Computed values

crystal & space group & functional & remark & result \\
\hline
Sc$_6$Ir$_5$Ag & Immm & DFT-r2SCAN & - & stiffness coefficient c$_{11}$ 264 GPa; stiffness coefficient c$_{12}$ 114 GPa; stiffness coefficient c$_{13}$ 107 GPa; stiffness coefficient c$_{22}$ 259 GPa; stiffness coefficient c$_{23}$ 111 GPa; stiffness coefficient c$_{33}$ 265 GPa \\
La$_4$O$_4$Se$_2$S & Amm2 & DFT-r2SCAN & - & stiffness coefficient c$_{44}$ 45.1 GPa; stiffness coefficient c$_{55}$ 15.0 GPa; stiffness coefficient c$_{66}$ 46.9 GPa \\
La$_5$MgCu$_4$ & P4/mmm & DFT-r2SCAN & - & stiffness coefficient c$_{11}$ 73.5 GPa; stiffness coefficient c$_{12}$ 37.4 GPa; stiffness coefficient c$_{13}$ 39.6 GPa; stiffness coefficient c$_{33}$ 60.2 GPa; stiffness coefficient c$_{44}$ 22.8 GPa; stiffness coefficient c$_{66}$ 21.5 GPa \\
BaSr$_8$ & C2/m & DFT-r2SCAN & - & stiffness coefficient c$_{44}$ 11.2 GPa; stiffness coefficient c$_{55}$ 8.1 GPa; stiffness coefficient c$_{66}$ 11.4 GPa; stiffness coefficient c$_{15}$ -5.8 GPa; stiffness coefficient c$_{25}$ -0.3 GPa; stiffness coefficient c$_{35}$ 4.6 GPa \\
MnV5O12 & C2 & r²SCAN+U & - & stiffness coefficient c$_{44}$ 26.8 GPa; stiffness coefficient c$_{55}$ 33.1 GPa; stiffness coefficient c$_{66}$ 50.5 GPa; stiffness coefficient c$_{15}$ -0.5 GPa; stiffness coefficient c$_{25}$ -6.2 GPa; stiffness coefficient c$_{35}$ 1.1 GPa \\
Ni$_3$PtSi$_4$ & P2$_1$/m & DFT-r2SCAN & - & stiffness coefficient c$_{46}$ -6.8 GPa \\
Ti$_3$Mn$_2$Ru & P4/mmm & DFT-r2SCAN & - & stiffness coefficient c$_{11}$ 238 GPa; stiffness coefficient c$_{12}$ 28.6 GPa; stiffness coefficient c$_{13}$ 38.3 GPa; stiffness coefficient c$_{33}$ 226 GPa; stiffness coefficient c$_{44}$ 69.3 GPa; stiffness coefficient c$_{66}$ 76.4 GPa \\
LaMg2AuIn & I4mm & DFT-r2SCAN & elastically unstable & stiffness coefficient c$_{11}$ 39.1 GPa; stiffness coefficient c$_{12}$ 82.7 GPa; stiffness coefficient c$_{13}$ 56.5 GPa; stiffness coefficient c$_{33}$ 69.7 GPa; stiffness coefficient c$_{44}$ 27.5 GPa; stiffness coefficient c$_{66}$ 25.3 GPa \\
LaCuFeO$_4$(O$_2$) & P1 & r²SCAN+U & - & stiffness coefficient c$_{44}$ 24.9 GPa; stiffness coefficient c$_{55}$ 25.4 GPa; stiffness coefficient c$_{66}$ 29.2 GPa; stiffness coefficient c$_{14}$ 0.8 GPa; stiffness coefficient c$_{15}$ -7.7 GPa; stiffness coefficient c$_{16}$ -6.6 GPa \\
olivine-type Mg2SiS4 & Pnma & DFT-r2SCAN & - & stiffness coefficient c$_{44}$ 33.0 GPa; stiffness coefficient c$_{55}$ 30.6 GPa; stiffness coefficient c$_{66}$ 30.5 GPa \\
K$_2$CrCl$_5$·H$_2$O & Pnma & r²SCAN+U & - & stiffness coefficient c$_{11}$ 29.7 GPa; stiffness coefficient c$_{12}$ 13.3 GPa; stiffness coefficient c$_{13}$ 9.9 GPa; stiffness coefficient c$_{22}$ 30.3 GPa; stiffness coefficient c$_{23}$ 17.5 GPa; stiffness coefficient c$_{33}$ 18.5 GPa \\
LiCrGe$_2$O$_6$ & C2/c & r²SCAN+U & - & stiffness coefficient c$_{44}$ 59.5 GPa; stiffness coefficient c$_{55}$ 73.6 GPa; stiffness coefficient c$_{66}$ 77.3 GPa; stiffness coefficient c$_{15}$ 20.0 GPa; stiffness coefficient c$_{25}$ -5.9 GPa; stiffness coefficient c$_{35}$ -2.4 GPa \\